First-principles data

According to r2SCAN meta-GGA, rhombohedral AcSr₄ (R3̄m, no. 166) has a conventional cell volume (hexagonal axes) of 817.5 Å³ and a number of atoms in the cell of 15.
According to DFT (PBEsol), BiTeF (R-3m) has a unit cell volume (hexagonal axes, 18 atoms) of 466.5 Å³.
At the DFT (PBEsol) level, Zr2Co2Pd (Immm) shows a unit-cell volume (Z = 2) of 154.9 Å³.
According to SCAN, trigonal Al₂Ga₂PAs₃ (P3m1, no. 156) has a volume of the conventional unit cell of 177.7 Å³ and a number of formula units Z of 1.
At the DFT (PBEsol) level, tetragonal AlNi₂Cr (P4₂/mmc, no. 131) shows a volume of the unit cell of 187.1 Å³ and a number of formula units Z of 4.
At the r2SCAN meta-GGA level, orthorhombic TiHfSi₂O₈ (Immm, no. 71) shows a unit-cell volume of 231.0 Å³ and a number of atoms in the cell of 24.
At the r2SCAN+rVV10 level, Tl2Cu2HfTe4 (C2/m) shows a unit cell volume of 490.9 Å³, a number of formula units Z of 2 and a volume per atom of 27.27 Å³.
At the r2SCAN meta-GGA level, RhAuSnBi3 (Cm) shows a volume of the unit cell of 305.6 Å³, a number of formula units Z of 2 and a volume per atom of 25.47 Å³.